First-principles data

Li3Sn (#225)
functional: PBEsol
cell volume: 275.2 Å³
number of atoms in the cell: 16

MnIn (P6/mmm)
functional: HSE06
unit cell volume: 136.4 Å³
number of atoms in the cell: 6

PbInO2Cl (#107)
functional: rev-vdW-DF2
cell volume V: 185.3 Å³
number of atoms in the cell: 10

V2CrMn (#225)
functional: r2SCAN
unit cell volume: 190.0 Å³
number of formula units Z: 4

InGaSbP3 (#156)
functional: PET-OMAD-S (machine-learned potential)
unit cell volume (6 atoms): 146.5 Å³

Ge5Si2C (#156)
functional: GFN1-xTB (tight binding)
cell volume (8 atoms): 164.1 Å³

HfZr3NbN5 (#107)
functional: PET-OMAD-S (machine-learned potential)
unit cell volume (20 atoms): 228.9 Å³

niobium(II) oxide (NbO) (#221)
functional: MACE-MPA-0 (machine-learned potential)
cell volume: 76.71 Å³
number of formula units Z: 3

In2BP3O12 (P63/m)
functional: PBE
unit-cell volume (Z = 2): 474.1 Å³
volume per atom: 13.17 Å³

CuAlSnS4 (#91)
functional: r²SCAN+rVV10
unit cell volume (28 atoms): 525.0 Å³

RePtSb (#216)
functional: AM05
volume of the unit cell (Z = 4): 231.4 Å³
volume per atom: 19.28 Å³

YPtAu2 (#139)
functional: PBEsol
cell volume: 145.6 Å³
number of atoms in the cell: 8
volume per atom: 18.20 Å³

CuMg2AlSe4 (#82)
functional: r²SCANh
unit-cell volume: 381.0 Å³
number of atoms in the cell: 16
volume per atom: 23.81 Å³

YRh2Si2 (#139)
functional: MACE-MPA-0 (machine-learned potential)
unit cell volume: 165.8 Å³
number of atoms in the cell: 10

half-Heusler titanium nickel stannide (#216)
functional: PBE
volume of the unit cell: 210.7 Å³
number of formula units Z: 4

Li2AcAlTeSe2S (#1)
functional: MACE-MPA-0 (machine-learned potential)
unit-cell volume: 198.9 Å³
number of formula units Z: 1

Mn5Fe2Ni3 (#123)
functional: r2SCAN
remark: doubtful: it relaxed to a cell whose proportions differ from the given one's by over 8%
unit-cell volume (Z = 1): 127.1 Å³

ZrPt3Si3Ge (#6)
functional: PBE
unit-cell volume: 131.0 Å³
number of atoms in the cell: 8
volume per atom: 16.38 Å³

Pb4S2SeTe (#99)
functional: r²SCAN+SOC
conventional cell volume: 240.2 Å³
number of atoms in the cell: 8

YBaCuMnO5 (#99)
functional: CHGNet 0.3.0 (machine-learned potential)
unit cell volume (Z = 1): 119.8 Å³

ZrTiSn2S4Se4 (#2)
functional: rev-vdW-DF2
remark: doubtful: it relaxed to a cell whose proportions differ from the given one's by over 8%
cell volume: 284.4 Å³
number of atoms in the cell: 12

Cd2GeSiAsP3 (#1)
functional: r2SCAN
cell volume: 179.9 Å³
number of formula units Z: 1
volume per atom: 22.49 Å³

TaNb2Si6 (#21)
functional: MACE-MPA-0 (machine-learned potential)
conventional cell volume (Z = 2): 262.7 Å³
volume per atom: 14.59 Å³

HgZn2TeSe2 (#44)
functional: HSE06
unit cell volume: 323.8 Å³
number of formula units Z: 2
volume per atom: 26.98 Å³